compound	space group	method	result
c-BN (110)/CuGaS2 (110) junction	-	r2SCAN+rVV10	work of separation 0.98 J/m²; shortest distance across 1.98 Å; interface dipole 0.32 eV
monoclinic AlInTa2O8	Cm, No. 8	GGA-PBEsol	calculated band gap 3.8 eV
tetragonal Rb2BaNp2O7	I4/mmm, No. 139	r²SCAN	nearest neighbours (Np–O) 1.95 Å; nearest neighbours (Rb–O) 2.86 Å; nearest neighbours (Ba–O) 2.94 Å
WMoCr2	P4/mmm	r²SCAN	resistivity times mean free path along worst axis 9.99 ×10⁻¹⁶ Ω m²; spin polarisation of current -21 %